DFT results

When Mo3Ag (space group Cmmm) is calculated with r2SCAN, the unit cell volume is 128.3 Å³ and the number of atoms in the cell is 8.
When CaBaZr2O6 (space group Amm2) is calculated with rigid-ion Morse (force field), the unit cell volume is 285.0 Å³ and the number of atoms in the cell is 20.
When Mg2SSe (space group I-42d) is calculated with PBEsol, the unit-cell volume is 388.3 Å³ and the number of formula units Z is 4.
When AlY2Sc (space group P4/mmm) is calculated with PET-MAD-S 1.6 (machine-learned potential) (remark: doubtful: it relaxed to a cell whose proportions differ from the given one's by over 8%), the unit cell volume (Z = 1) is 106.3 Å³ and the volume per atom is 26.57 Å³.
We ran r2SCAN on Pt (space group Fm-3m) and found that its unit cell volume is 61.17 Å³ and its number of atoms in the cell is 4.
We ran PBEsol on AlNiO3 (space group R3c) and found that its cell volume V (hexagonal axes, 30 atoms) is 261.7 Å³.
When MgAs2Te4 (space group R-3m) is calculated with r2SCAN+rVV10, the unit cell volume (hexagonal axes) is 586.1 Å³ and the number of atoms in the cell is 21.
When Ca3Co3Fe2O12 (space group I41/acd) is calculated with r2SCAN+U, the unit cell volume (Z = 8) is 1819 Å³.
When PbHg2ZnSe4 (space group Pm) is calculated with optB88-vdW, the unit cell volume is 246.1 Å³, the number of formula units Z is 1 and the volume per atom is 30.76 Å³.
We ran r2SCAN+D3(BJ)-ATM on K3LuBi2O8 (space group P-3m1) and found that its unit-cell volume is 245.5 Å³ and its number of atoms in the cell is 14.
When Na2CuBe3P3 (space group Cm) is calculated with r2SCAN+rVV10, the volume of the unit cell is 264.4 Å³ and the number of atoms in the cell is 18.
We ran PET-OMAD-S (machine-learned potential) on V2WMoSi8 (space group Cmm2) and found that its cell volume V is 310.6 Å³ and its number of formula units Z is 2.
We ran r2SCANh on zircon-type neodymium vanadate and found that its volume of the unit cell (Z = 4) is 346.6 Å³.
When Cd2SnCuSe4 (space group Imm2) is calculated with rev-vdW-DF2, the volume of the conventional unit cell is 384.3 Å³ and the number of formula units Z is 2.
We ran MACE-MPA-0 (machine-learned potential) on TaW3Si8 (space group Pmmm) and found that its conventional cell volume (12 atoms) is 164.5 Å³.
When Ga5As3Se3 (space group Pmm2) is calculated with LDA, the unit-cell volume is 254.9 Å³ and the number of atoms in the cell is 11.
We ran PBE on Cs2CeF6 (space group Fm-3m) and found that its cell volume V (Z = 4) is 910.4 Å³.
When CaMg2B14C6N8 (space group P-3) is calculated with r2SCAN, the unit cell volume (31 atoms) is 299.2 Å³.
We ran r2SCAN on Hf3Zr2N4 (space group C2/m) and found that its conventional cell volume (18 atoms) is 235.9 Å³.
When AgCdInS3 (space group Cm) is calculated with r2SCAN+rVV10, the volume of the conventional unit cell is 294.5 Å³, the number of atoms in the cell is 12 and the volume per atom is 24.54 Å³.
When NaLa4FeO8 (space group Cmmm) is calculated with PBE+U, the unit-cell volume (Z = 2) is 402.6 Å³ and the volume per atom is 14.38 Å³.
When SiGe2Sb4 (space group P21/m) is calculated with PET-OMAD-S (machine-learned potential), the unit cell volume (14 atoms) is 444.5 Å³ and the volume per atom is 31.75 Å³.
We ran PBE on Zr2OsCo3 (space group R-3m) and found that its unit cell volume (hexagonal axes) is 261.7 Å³ and its number of formula units Z is 3.
We ran PBEsol on ZrTi (space group P-3m1) and found that its cell volume is 78.03 Å³ and its number of atoms in the cell is 4.